When Ba4Hg2BiAsSb2 [Pm] is calculated with r2SCAN meta-GGA, the unit cell volume is 370.1 Å³ and the number of atoms in the cell is 10.